## AgZnInS3 (Cm)
PET-OMAD-S (machine-learned potential) results
cell volume V (Z = 2): 266.6 Å³

## Li2Ca2MgSn2Te6 (R3m)
r2SCAN meta-GGA results
cell volume V (hexagonal axes, Z = 3): 1205 Å³
volume per atom: 30.89 Å³

## BaTiSi3O9 (#188)
PBE0 results
cell volume V (Z = 2): 374.6 Å³

## Zr5Zn (#123)
HSE06 hybrid DFT results
cell volume V: 131.6 Å³
number of atoms in the cell: 6

## BaBiHf7O16 (#1)
r2SCAN meta-GGA results
cell volume V (25 atoms): 322.2 Å³

## UPS (#129)
DFT (PBEsol) results
cell volume V (6 atoms): 106.9 Å³

## RuAgCu2 (P3m1)
r2SCAN meta-GGA results
remark: doubtful
cell volume V: 54.80 Å³
number of formula units Z: 1

## TaCu2 (#227)
MACE-MPA-0 (machine-learned potential) results
cell volume V (24 atoms): 328.0 Å³